DFT results

crystal & symmetry & method & result \\
\hline
CuGaAl4 & C2/m & DFT-r2SCAN & avg. Bader vol. (Cu) 15.8 Å³; avg. Bader vol. (Ga) 18.4 Å³; avg. Bader vol. (Al) 14.2 Å³ \\
Ni1 O9 Rh2 Sr3 & P-3m1 & r2SCAN+U & Sr 4d partial density of states at the Fermi level per eV per Sr atom 0.045; Ni 3d partial density of states at the Fermi level per eV per Ni atom 0.094; Rh 4d partial density of states at the Fermi level per eV per Rh atom 0.97; O 2p partial density of states at the Fermi level per eV per O atom 0.23 \\